crystal, space group, case, measured, theory, result
RbGeBr3 (rubidium germanium tribromide), "Pna21, orthorhombic", free carriers (electrons), -, HSE06 + SOC, (S²σ/τ)_max at room temperature subject to abs(S) ≥ 100 μV/K 9.5 ×10¹⁰ W/(m K² s)
SrCoGe2, R-3m, -, -, r2SCAN, real part of the dielectric constant at a wavelength of 633 nm -1.9; Im(ε) at 633 nm 9.4
NaPbRhF6, "P42nm, tetragonal", -, -, r2SCAN, nearest-neighbour Rh–F distance 1.99 Å; nearest-neighbour Na–F distance 2.31 Å; nearest-neighbour Pb–F distance 2.39 Å
C10H6O2S2, "P21/c, monoclinic", -, -, r²SCAN+rVV10, magnitude of the S quadrupole coupling constant 26.5 MHz; highest S NQR frequency 13.5 MHz
6R-tantalum disulphide, -, "Cu_Ta center (site 1 of 2), site fraction 1/8", -, r²SCAN+rVV10, ΔE_sub 3.51 eV
LuCuZn2O4, "P-3m1, trigonal", -, -, r2SCAN, formation energy -2.09 eV/atom
Sr3Sc2O6, I4/mmm, "K substituting for Sr (8-fold site), 1 in 9", -, r2SCAN, "a-axis lattice constant 4.065 Å; c 20.38 Å; ⟨dNN⟩ (dopant site, 8-fold coordination) 2.752 Å; volume change per atom 1.208 %"
TiSnSe4, P2/m, -, -, r²SCAN+rVV10, nearest-neighbour Ti–Se distance 2.58 Å; nearest-neighbour Sn–Se distance 2.68 Å
ordered Zr0.5Ti0.5PtSi, "P-4m2, tetragonal", -1.6% (100) biaxial strain, -, PBEsol, lowest zone-center optical phonon frequency (negative if imaginary) 103.7 1/cm
rock-salt titanium(III) nitride, -, at T = 300 K, -, r2SCAN, median phonon MFP for thermal transport 270 nm; median group velocity of heat-carrying phonons 4.8 km/s; median phonon scattering time for heat-carrying modes 51 ps
Cu2SiTe3, "Cc, monoclinic", "Mg_Cu center, 4a site at x = 0, y = 0.09, z = 0, growth conditions giving the lowest defect formation energy", -, r²SCAN+rVV10 with HSE06 band edges, defect formation energy with EF halfway between the VBM and CBM 1.06 eV
SnS2 (stannic sulfide), "R-3m, rhombohedral", -, "SnS2 (P-3m1): band gap = 2.28 eV (single crystal, p-type, halogen-free vapor transport, 5% excess sulfur)", r²SCAN+rVV10, calculated bandgap 1.37 eV